[r²SCAN+U] perovskite YCrO3, at 300 K: lattice thermal conductivity (a) = 9.6 W/(m K), lattice thermal conductivity (b) = 9.3 W/(m K), lattice thermal conductivity (c) = 9.7 W/(m K)
[hybrid DFT (HSE06)] Ge0.238Ti0.762O2 in P42/mnm, No. 136, chemically disordered alloy: computed band gap with spin-orbit coupling = 3.40 eV
[rev-vdW-DF2] Au3Ag2 in Immm, No. 71: computed band gap = 0.0 eV
[r²SCAN+rVV10 with HSE06 band edges] PtSi(101) (Pnma) on top of MgWO4(010) (P2/c) (remark: this method failed a lab check: a barrier's change between two metals on one substrate): electron barrier = 0.67 eV, hole barrier = 4.14 eV